DFT results

[r2SCAN meta-GGA] monoclinic barium monofluorophosphate (P21/c, No. 14): single-crystal elastic constant C11 = 76.6 GPa, single-crystal elastic constant C12 = 36.7 GPa, single-crystal elastic constant C13 = 44.1 GPa, single-crystal elastic constant C22 = 81.8 GPa, single-crystal elastic constant C23 = 45.9 GPa, single-crystal elastic constant C33 = 75.3 GPa